Formula; Symmetry; Functional; Remark; Energy of dissociatively adsorbed CH4 with adjacent fragments, using the r²SCAN functional [eV]
(010)-oriented Cu2MgSiSeS3 surface; Pmn21, #31; r2SCAN; on (010), C next to Cu, H to Cu and S; 2.15